Simulation summary

Ti2CrRh (P4/mmm) | PBEsol | unit-cell volume 55.38 Å³ | number of atoms in the cell 4